Calculated properties

Compound, Space group, Functional, Result
Cu4Mo5O17, P-1, r²SCAN, elastic modulus c11 113 GPa; elastic modulus c12 65.7 GPa; elastic modulus c13 55.9 GPa; elastic modulus c22 151 GPa; elastic modulus c23 80.0 GPa; elastic modulus c33 127 GPa
Ba4MnPa3O12, Im-3m, r²SCAN, electron occupation of the 5p subshell per barium atom 5.9; centre of gravity of the occupied Ba 5p states with respect to the Fermi energy -15.33 eV; electron occupation of the 3d subshell per manganese atom 5.2; centre of gravity of the occupied Mn 3d states with respect to the Fermi energy -3.61 eV; electron occupation of the 6d subshell per protactinium atom 1.6; centre of gravity of the occupied Pa 6d states with respect to the Fermi energy -6.64 eV
SrAg₆In₄, P6̄, r²SCAN, atomic volume 22.2 A^3/atom
Al3O4F, Cc, r²SCAN, avg. on-site spring constant k of Al 352 N/m; avg. on-site spring constant k of O 312 N/m; avg. on-site spring constant k of F 145 N/m